First-principles data

[PBEsol] Ga₇As₄Sb₃ (R3m, rhombohedral), at 4 GPa: min. optical phonon freq. at Γ (imag. as negative) = 28.12 cm-1
[r2SCAN] MgPdPtCu (F4̄3m, cubic): distance between the nearest magnesium and palladium atoms = 2.64 Å, distance between the nearest magnesium and platinum atoms = 2.64 Å, distance between the nearest palladium and copper atoms = 2.64 Å
[r²SCAN with HSE06 band edges] Ba₂BN₂F (Pnma, orthorhombic), substitutional Si impurity at the B site: ZPL for capture of a valence-band hole (initial charge state -1) = 1.97 eV
[GW (G₀W₀@PBEsol)] BaSr₂S₃ (Immm, orthorhombic): calculated electronic band gap = 2.98 eV
[r2SCAN] Pr3WO6(BO3) (P63), at 300 K: lattice contribution to the thermal conductivity parallel to a = 2.4 W m⁻¹ K⁻¹, lattice thermal conductivity along [010] = 2.4 W m⁻¹ K⁻¹, lattice thermal conductivity along the c axis = 2.6 W m⁻¹ K⁻¹
[r2SCAN] Au5Sn4Sb (R-3m): average QTAIM charge of Au = -0.73 e, average QTAIM charge of Sn = 0.78 e, average QTAIM charge of Sb = 0.52 e
[r²SCAN with HSE06 band edges] ZnRh2O4 (Fd-3m), C on O's site, in the growth that favours it most: E_f(q = -2, EF = E_VBM) = 8.13 eV
[HSE06] PdNiAuIn (Pmmm, orthorhombic): N(E) within ~0.2 eV of EF = 0.165 states/eV per atom
[r²SCAN + spin-orbit coupling] Cu₂ZnSnTe₃Se (Cm, monoclinic) (remark: The undoped crystal's own electrons and holes change the coefficient by 10 μV/K or more up to 10²⁰ per cm³ at 300 K, up to 10²⁰ at 600 K and up to 10²⁰ at 900 K, and the second set's often at heavier doping and lower temperature too. Those values, of which some even have their sign reversed, hang on the overlap, and on giving electrons and holes the same relaxation time. r2SCAN can close a real gap. HSE06 gives these bands a gap of 0.27 eV): thermopower S (undoped, best-conducting direction, 300 K) = 12 μV K⁻¹, thermopower S (undoped, best-conducting direction, 600 K) = -1 μV K⁻¹, thermopower S (undoped, best-conducting direction, 900 K) = -8 μV K⁻¹, Seebeck coefficient S of the undoped material at 300 K along the axis of second-highest conductivity = -17 μV K⁻¹, Seebeck coefficient S of the undoped material at 600 K along the axis of second-highest conductivity = -38 μV K⁻¹, Seebeck coefficient S of the undoped material at 900 K along the axis of second-highest conductivity = -48 μV K⁻¹
[r2SCAN] YCuAs₂ (I4/mmm, tetragonal): EFG Vzz (Y) = 2.03 ×10²¹ V/m², electric field gradient asymmetry η at the yttrium nucleus = 0.00, EFG Vzz (Cu) = 0.83 ×10²¹ V/m², electric field gradient asymmetry η at the copper nucleus = 0.00, absolute value of the nuclear quadrupole coupling constant of copper = 4.42 MHz, highest nuclear quadrupole resonance frequency of copper = 2.21 MHz
[PBEsol] Li₃MgHf₈Zr₄N₁₆ (I4/mmm, tetragonal), wavelength: 633, thickness: 10: reflectivity difference ΔR between polarisations at λ = 633 nm = 4 points, average 400–700 nm optical absorption per particle volume for a small spherical nanoparticle in water = 6.7 μm² per μm³, average 700–1350 nm optical absorption per particle volume for a small spherical nanoparticle in water = 30.3 μm² per μm³, mean interband contribution to Im ε between 800 and 2500 nm = 0.3
[r2SCAN] MgZr2C (P63/mmc): Zr 4d partial density of states at the Fermi level per eV per Zr atom = 0.98, C 2p partial density of states at the Fermi level per eV per C atom = 0.15
[r2SCAN] Fe₁₃Ge₂ (C2/m, monoclinic): largest atomic magnetic moment = 2.78 μ_B, saturation magnetization = 2.17 T, spin polarization ratio at the Fermi energy (absolute value) = 27 %, magnetic energy difference ΔE = E_other − EFM (lowest-energy other order) = 92 meV per magnetic atom
[HSE06] Ca₂PtBi₃ (R32, rhombohedral): enthalpy of formation = -0.51 eV per atom
[optB88-vdW] ordered Mg₀.₂₅Hg₀.₅Zn₀.₂₅Te (Pmm2, orthorhombic), -2% uniaxial strain along [001]: mean atomic volume = 34.2 Å³ per atom
[r²SCAN+rVV10] spinel-type MgGa₂O₄(001)/Cu(111) interface (remark: this method failed a lab check: a work of adhesion's change between two substrates): interfacial work of separation = 0.820 J/m^2, min(W_sep, 2γ_metal) = 0.820 J/m^2, wetting angle = 124 deg
[r2SCAN] TbErO₂(O₂) (Cm, monoclinic) (remark: 4f levels left out): ΔE_hull = 5 meV per atom, ρ = 8.51 g/cm3
[r2SCAN] Rh₂Si (Pnma, orthorhombic), neutral vacant Si site, Si-rich: unrelaxed formation energy E_f = 3.87 eV, total magnetic moment change ΔM = 0.0 μ_B
[TPSS] CuO (P4/nmm, tetragonal): N(E) within ~0.2 eV of EF = 0.471 states/eV per atom, Fermi velocity averaged over the Fermi surface = 5.007 10⁵ m/s
[r2SCAN] Sc3InSn2 (C2/c): mean atomic volume = 22.8 Å³ per atom
[r2SCAN] Si(SeO₃)₂ (P2₁/c, monoclinic): C44 = 68.9 GPa, C55 = 52.2 GPa, C66 = 30.5 GPa, C15 = 10.8 GPa, C25 = 3.8 GPa, C35 = 3.7 GPa
[r2SCAN] Mg6PtAg3 (P21/m): distance between the nearest magnesium and platinum atoms = 2.66 Å, distance between the nearest magnesium and silver atoms = 2.76 Å, nearest-neighbour Mg–Mg distance = 2.88 Å
[r²SCAN+rVV10] TlPrIn₂I₆ (R3, rhombohedral): me* = 2.20 mₑ
[r²SCAN+rVV10] amorphous Si59B41 oxynitride with 52% N (remark: a learned potential made the glass; the cells have voids): longitudinal sound speed cL = 7.81 km s⁻¹, S-wave velocity = 4.44 km s⁻¹